Calculated properties

the Ta2N (11-2-1) (P-31m)/CdSnAs2 (110) (I-42d) interface was studied in r2SCAN+rVV10, where its shortest nearest-neighbor distance across the interface equals 2.54 angstrom and its dipole potential step across the interface equals -0.14 eV.
Within r2SCAN+rVV10, the TaAs (001) (I41md)/CaO2 (001) (I4/mmm) interface is found to have a shortest nearest-neighbor distance across the interface of 1.95 angstrom.
the MgAl2O4 (100) (Fd-3m)/Ag2ZnSnS4 (001) (I-42m) interface was studied in r2SCAN+rVV10, where its shortest nearest-neighbor distance across the interface equals 2.18 angstrom.
the Fe2B (211) (I4/mcm)/AlInN2 (010) (Pmc21) [wurtzite (10-10)] interface was studied in r2SCAN+rVV10, where its shortest nearest-neighbor distance across the interface equals 1.50 angstrom and its dipole potential step across the interface equals 0.64 eV.
Within r2SCAN+rVV10, the As (0001) (R-3m)/AlNbO4 (20-1) (C2/m) interface is found to have a shortest nearest-neighbor distance across the interface of 2.71 angstrom and a dipole potential step across the interface of -0.276 eV.
P3112 V6C5(0001) on Fm-3m CsH(111) was studied in r2SCAN+rVV10, where its shortest nearest-neighbor distance across the interface equals 3.44 angstrom and its dipole potential step across the interface equals 3.46 eV.
Within r2SCAN+rVV10, the Nb2AlC (0001) (P63/mmc)/Nb2O5 (100) (C2/c) interface is found to have a shortest nearest-neighbor distance across the interface of 1.97 angstrom and a dipole potential step across the interface of -0.691 eV.
Within r2SCAN+rVV10, the NiTe2 (0001) (P-3m1)/Rb2PtCl6 (111) (Fm-3m) interface is found to have a shortest nearest-neighbor distance across the interface of 3.56 angstrom and a dipole potential step across the interface of -0.14 eV.
Within r2SCAN+rVV10, the TiAlN2 (110) (P4/mmm) [rock salt (100)]/Li3PO4 (101) (Pnma) interface, fit 2 is found to have a shortest nearest-neighbor distance across the interface of 1.87 angstrom and a dipole potential step across the interface of 0.479 eV.
Within r2SCAN+rVV10, I41/amd Sn(100) on P-4m2 InGaAs2(100) [zincblende (110)] is found to have a shortest nearest-neighbor distance across the interface of 2.72 angstrom and a dipole potential step across the interface of -0.469 eV.
the MoSi2 (001) (I4/mmm)/Ag3AsS4 (010) (Pmn21) interface was studied in r2SCAN+rVV10, where its shortest nearest-neighbor distance across the interface equals 2.14 angstrom and its dipole potential step across the interface equals -0.62 eV.
the Co2AlSi2 (11-20) (P-3m1)/ScN (100) (Fm-3m) interface was studied in r2SCAN+rVV10, where its shortest nearest-neighbor distance across the interface equals 1.83 angstrom and its dipole potential step across the interface equals 1.87 eV.
the Ir (110) (Fm-3m)/NaLuS2 (10-14) (R-3m) interface was studied in r2SCAN+rVV10, where its shortest nearest-neighbor distance across the interface equals 2.34 angstrom and its dipole potential step across the interface equals 1.42 eV.
the LaPt2 (100) (Fd-3m)/TiO2 (112) (I41/amd) interface was studied in r2SCAN+rVV10, where its shortest nearest-neighbor distance across the interface equals 2.23 angstrom and its dipole potential step across the interface equals -2.72 eV.
Within r2SCAN+rVV10, the TaC (100) (Fm-3m)/BaCu2O2 (112) (I41/amd) interface is found to have a shortest nearest-neighbor distance across the interface of 1.92 angstrom and a dipole potential step across the interface of -0.341 eV.
Within r2SCAN+rVV10, the Zr3AlN (001) (Cmcm)/ZrO2 (110) (P21/c) interface is found to have a shortest nearest-neighbor distance across the interface of 2.08 angstrom and a dipole potential step across the interface of 1.10 eV.
Within r2SCAN+rVV10, the Ag2SiO3 (001) (P212121)/K2PtCl4 (001) (P4/mmm) interface is found to have a shortest nearest-neighbor distance across the interface of 2.45 angstrom.
Within r2SCAN+rVV10, I4/m Ti5Se4(100) on F-43m GaSb(110) is found to have a shortest nearest-neighbor distance across the interface of 2.66 angstrom and a dipole potential step across the interface of -1.16 eV.
the TaB2 (10-11) (P6/mmm)/BeAl2O4 (010) (Pnma) interface was studied in r2SCAN+rVV10, where its shortest nearest-neighbor distance across the interface equals 2.08 angstrom and its dipole potential step across the interface equals 0.496 eV.
Within r2SCAN+rVV10, the ScSe (100) (Fm-3m)/Na2HgO2 (001) (I4/mmm) interface is found to have a shortest nearest-neighbor distance across the interface of 1.76 angstrom and a dipole potential step across the interface of 0.09 eV.
Cmcm ZrSi2(010) on Pn-3m SiC2N4(110) was studied in r2SCAN+rVV10, where its shortest nearest-neighbor distance across the interface equals 2.09 angstrom and its dipole potential step across the interface equals -1.26 eV.
the PtSe2 (0001) (P-3m1)/BaMg2Bi2 (0001) (P-3m1) interface was studied in r2SCAN+rVV10, where its shortest nearest-neighbor distance across the interface equals 2.73 angstrom.
the ZrTe2 (0001) (P-3m1)/MoS2 (0001) (P63/mmc) interface was studied in r2SCAN+rVV10, where its shortest nearest-neighbor distance across the interface equals 3.54 angstrom and its dipole potential step across the interface equals -0.01 eV.
the Nb3B4 (001) (Immm)/Ba3SiO5 (001) (I4/mcm) interface was studied in r2SCAN+rVV10, where its shortest nearest-neighbor distance across the interface equals 1.87 angstrom and its dipole potential step across the interface equals 3.61 eV.